r²SCAN+U+rVV10 gives TlMnVCl6 [C2] a Mn magnetic moment of 4.48 μB and a V magnetic moment of 1.77 μB. r²SCAN+U gives MnMgF6 [R-3, no. 148] a Mn magnetic moment of 2.49 μB. r2SCAN gives EuNaPO4 [Cmcm, no. 63] a Eu magnetic moment of 6.75 μB. r²SCAN+U predicts that Fe2CuO4 [P4_122, no. 91] has a Cu magnetic moment of 0.68 μB. r2SCAN predicts that In2MgBa8 [Immm, no. 71] has a Mg magnetic moment of 0.12 μB and an In magnetic moment of -0.13 μB. r²SCAN+U gives Rb3CeF6 [Fm-3m] a Ce magnetic moment of 0.93 μB. r²SCAN+U+rVV10 predicts that haydeeite (Cu3MgO6H6Cl2) has a Cu magnetic moment of 0.72 μB and an O magnetic moment of 0.06 μB. r2SCAN gives Fe6Sc12Sb [Im-3, no. 204] a Sc magnetic moment of -0.20 μB and a Fe magnetic moment of 2.00 μB.